Calculated properties

With PBE, we obtain for Cs<sub>2</sub>AuSn<sub>2</sub> [#82] an E<sub>form</sub> of -0.3 eV atom⁻¹.
With rev-vdW-DF2, we obtain for lanthanum trifluoride (LaF<sub>3</sub>) [#194] an E<sub>form</sub> of -4.3 eV atom⁻¹. In experiments on LaF3 (P-3c1), the formation enthalpy is -1699.5 kJ/mol (298 K).